Computed values

Calculations on C3H10Cd2N2Se2 in Cmc21 with r2SCAN+rVV10 yield a single-crystal elastic constant C11 of 50.3 GPa, a single-crystal elastic constant C12 of 21.3 GPa, a single-crystal elastic constant C13 of 18.6 GPa, a single-crystal elastic constant C22 of 33.6 GPa, a single-crystal elastic constant C23 of 10.0 GPa and a single-crystal elastic constant C33 of 41.9 GPa.
Calculations on Bi2Sn2Mg7 in Cmmm, #65 with r²SCAN yield a single-crystal elastic constant C11 of 64.2 GPa, a single-crystal elastic constant C12 of 8.1 GPa, a single-crystal elastic constant C13 of 12.9 GPa, a single-crystal elastic constant C22 of 89.7 GPa, a single-crystal elastic constant C23 of 31.6 GPa and a single-crystal elastic constant C33 of 59.5 GPa.